orthorhombic RbH2I (Pmmn) / r2SCAN+D3(BJ) (remark: doubtful) / lowest optical phonon at the zone centre (negative if imaginary) -200.9 cm⁻¹
orthorhombic FrMnFeF6 (Imma) / HSE / theoretical band gap 1.82 eV
triclinic Fe13Pb2 (P-1), (011) surface / r²SCAN / surface energy 1.42 J/m2
57R-carborundum (R3m), (10-14) surface, top layer Si (out of Si2C), then half a plane of C, Si (out of SiC2), C, half a plane of Si4C4, Si, SiC, C (out of SiC), Si (out of SiC), C, Si3C4 (out of Si4C4) and Si, from the bulk band edges / r²SCAN / surface electron affinity 3.46 eV; vs experiment: SiC (phase not stated): surface electron affinity = 4 eV
triclinic C18H12N6NiS4 (P-1) / r2SCAN+rVV10 / bulk modulus 16 GPa
hexagonal DyAuGe (P63mc) / r2SCAN + SOC (remark: The undoped crystal's own electrons and holes change the coefficient by 10 μV/K or more up to 10²⁰ per cm³ at 300 K, up to 10²⁰ at 600 K and up to 10²⁰ at 900 K, and the second set's often at heavier doping and lower temperature too. Those values, of which some even have their sign reversed, hang on the overlap, and on giving electrons and holes the same relaxation time. r2SCAN can close a real gap. In the DFT code and without spin-orbit coupling, HSE06 gives these bands no gap) / undoped conductivity over relaxation time (300 K) 26 ×10¹⁸ per Ω m s / undoped conductivity over relaxation time (600 K) 31 ×10¹⁸ per Ω m s / undoped conductivity over relaxation time (900 K) 37 ×10¹⁸ per Ω m s
orthorhombic Ca2BiO4 (Pbam) / r²SCAN (remark: metallic, and in good metals electrons carry most of the heat) / bulk over shear modulus 2.02 / longitudinal sound speed 5.63 km/s / transverse sound speed 3.07 km/s / mean sound speed 3.43 km/s / Debye temperature 420 K / minimum lattice thermal conductivity 1.1 W/(m K)
monoclinic Rb3Y2ScS6 (C2/m) / r2SCAN+rVV10 / bulk modulus 50 GPa